Calculated properties

Fe1 Nb8 S9 (R3m, No. 160), far pair | DFT (r2SCAN) (remark: doubtful: the cells may be in different spin or electronic states, so their differences needn't come from the stated change) | pair interaction energy (negative = attractive): -0.680 eV
Cu7 Ga1 Pt8 (C2/m, No. 12), middle pair | PET-OMAD-S (machine-learned potential) (remark: doubtful: the cell, or its vacuum, may be too small for this result) | pair interaction energy (negative = attractive): 0.021 eV
Ga7Al7O12F2 (P-1), middle pair | hybrid DFT (HSE06) (remark: doubtful: it includes the strain energy of another functional's geometry) | pair interaction energy (negative = attractive): -0.261 eV
In7 O12 Pb1 (P-1, No. 2), far pair | r2SCAN+SOC (remark: doubtful: it includes the strain energy of another functional's geometry) | pair interaction energy (negative = attractive): -0.420 eV